Calculations on MgNb2Ni3 (P4/mmm, tetragonal) ((001) biaxial strain, ε = +0.8%) with PET-OMAD-S (machine-learned potential) yield an elastic strain energy of 0.787 meV per atom and an average in-plane normal stress (+ tensile, − compressive) of 1.163 GPa. With r2SCAN, we obtain for Gd2O2(SO4) (C2/c, monoclinic) a formation energy relative to the convex hull of 0.0 meV per atom, an E_coh per atom of 6.02 eV per atom and a theoretical density of 6.68 g/cm^3. With r2SCAN, we obtain for MnZn6Ga2 (C2/m) a DOS at EF of 0.26 per eV per atom. Calculations on Sr2ZnIrO6 (I4/m, tetragonal) with r2SCAN yield a mean Bader charge on strontium atoms of 1.64 e, a mean Bader charge on zinc atoms of 1.44 e, a mean Bader charge on iridium atoms of 2.25 e and a mean Bader charge on oxygen atoms of -1.16 e.